First-principles data

At the r2SCAN with HSE06 band edges level, an interstitial H atom in alpha-La2W2O9 (at the allowed chemical potentials that minimize its formation energy) shows a defect formation energy at mid-gap of -0.31 eV.
At the r2SCAN with HSE06 band edges level, Y-site Zr in YPS4 in I41/acd (under growth conditions most conducive to the defect, on the 8a site at (0, 0.25, 0.38)) shows a defect formation energy at mid-gap of 0.85 eV.
According to r2SCAN+rVV10 with HSE06 band edges, Mo-site vanadium in ordered MoSe1.5S0.5 in P3m1 (under growth conditions most conducive to the defect, on the 1a site at (0, 0, 0)) has a defect formation energy at mid-gap of -0.09 eV.
According to r2SCAN with HSE06 band edges, interstitial C in Al4CO4 in Cmc21 (at the allowed chemical potentials that minimize its formation energy) has a defect formation energy at mid-gap of 4.05 eV.
According to r2SCAN+rVV10 with HSE06 band edges, Ba vacancy in BaGa2As2 in P21/c (in the growth that favours it most) (remark: further charges may be stable) has a defect formation energy at mid-gap of 1.13 eV.
According to r2SCAN+rVV10 with HSE06 band edges, the Sb vacancy in K6Na3GaSb4 in P63/mmc (under growth conditions most conducive to the defect, on the 2a site at (0, 0, 0)) (remark: further charges may be stable) has a defect formation energy at mid-gap of 1.99 eV.
According to r2SCAN with HSE06 band edges, As-site C in CaMg2As2 in P-3m1 (at the allowed chemical potentials that minimize its formation energy) (remark: further charges may be stable) has a defect formation energy at mid-gap of 1.63 eV.
At the r2SCAN with HSE06 band edges level, the Si vacancy in CaMg3SiN4 in I41/a (at the allowed chemical potentials that minimize its formation energy) (remark: further charges may be stable) shows a defect formation energy at mid-gap of 6.41 eV.
At the r2SCAN+rVV10 with HSE06 band edges level, As on P's site in MgSnAsP in I212121 (in the growth that favours it most) shows a defect formation energy at mid-gap of -0.05 eV.
At the r2SCAN+rVV10 with HSE06 band edges level, the Pd vacancy in PdSeO3 in C2/m (in equilibrium with the host's decomposition products) shows a defect formation energy at mid-gap of 2.31 eV.
According to r2SCAN+rVV10 with HSE06 band edges, interstitial H in HgCd2Se3 in Cc (in the growth that favours it most) has a defect formation energy at mid-gap of 1.23 eV.
According to r2SCAN+rVV10 with HSE06 band edges, Sr-site Li in Sr2GaAlSe5 in Cmc21 (under growth conditions most conducive to the defect, on the 4a site at (0, 0.12, 0)) (remark: further charges may be stable) has a defect formation energy at mid-gap of 0.10 eV.